Simulation summary

compound, symmetry, method, remark, net magnetic moment [μB/formula unit]
AcCuSO6, P312, AM05+U, another spin order may be lower, 2.00
two-layer pseudowollastonite (CaSiO3), -, SCAN, -, 0.00
rhombohedral Zr5As2Te4, R-3m, r2SCAN+rVV10, -, 0.00
Fe5PtPd3Ni, P4mm, PBEsol, another spin order may be lower, 16.23
rhombohedral NiRhF6, R-3, r2SCAN+U, -, 3.00
rhombohedral Cr4SnTe8, R-3m, r2SCAN+rVV10, -, 10.95
vacancy-ordered double perovskite Cs2TiCl6, -, r2SCAN+rVV10, -, 0.00
Cs10Bi8Cu4S19, R3m, r2SCANh, -, 0.00
cubic RbWN2, Fd-3m, r²SCAN, -, 0.00
NiPtGeO5, Pc, r2SCAN+U, the magnetic order is undecided, 0.00
orthorhombic GdCrO3, -, r2SCAN+U, the magnetic order is undecided, 0.00
Ir5CoAl4, P4/mmm, HISS, other calculations of this phase find no net moment, 2.62
rhombohedral ScSb2FeO6, R3m, PBE, another spin order may be lower, 4.99
Sm3Ru2Ge4, C2/m, r²SCAN, 4f moments left out, 0.00
triclinic Ca2Ag2SiO5, P-1, r²SCAN, -, 0.00
tetragonal SmMnSb2, P4/nmm, r²SCAN, 4f moments left out; the magnetic order is undecided, 0.00